Simulation summary

crystal	symmetry	functional	remark	result
barium palladium bismuth antimonide Ba4PdBi2Sb2	C2/m	r2SCAN+rVV10 shifted to the HSE06 gap	-	calculated absorption onset energy minus bandgap 0.58 eV; direct absorption onset at α = 10 μm⁻¹ 1.33 eV; direct optical absorption coefficient α at λ = 589 nm 28 per μm; maximum theoretical PV efficiency for a 0.5-micrometer-thick absorber (direct absorption only) 8.9 %
HfPd3 on Si(110)	-	r2SCAN with HSE06 band edges	this method failed its lab check	n-type SBH 0.50 eV; p-type SBH 0.62 eV